chalcopyrite BeSnAs2 | DFT (LDA) | cell volume V (16 atoms) 341.4 Å³
Li2CuSb [F-43m] | DFT-PBEsol | volume of the unit cell 244.6 Å³ | number of atoms in the cell 16